Ba4S3O in Pm-3m, No. 221 by DFT-PBEsol -> unit cell volume (Z = 1) 236.0 Å³